θ-CuAl2 in I4/mcm; r²SCAN; magnetic moment 0.00 μB/formula unit
VKH$_3$ in P6$_3$/mmc; r²SCAN; magnetic moment 0.00 μB/formula unit